Computed values

## orthorhombic scandium indium telluride ScInTe3 (Cmc21, no. 36)
a photovoltaic cell's simulation (drift-diffusion, with HSE06's gap and AMSET on r2SCAN's bands) results
cell efficiency under the laser at 520 nm: 15.5 %
fill factor under the laser at 520 nm: 73 %
short-circuit current per watt under the laser at 520 nm: 419 mA/W
open-circuit voltage under the laser at 520 nm: 0.51 V